Crystal, Space group, Functional, Magnetic moment [μB/formula unit]
cubic Si3Ti7, Im-3m, r²SCAN, 3.36
tetragonal GaN2P, I-42d, r²SCAN, 0.00
hexagonal NaPSr, P-62m, r2SCAN+rVV10, 0.00
orthorhombic Ba2KOSb, Cmcm, r2SCAN+rVV10, 0.00
alpha-NaMnO2, C2/m, rSCAN, 0.00
tetragonal AlNb5Sn2, I4/mcm, r2SCAN+rVV10, 0.00
CrBr2, P42/mnm, r²SCAN, 4.00
tetradymite-type Hf2PTe2, R-3m, r²SCAN, 0.00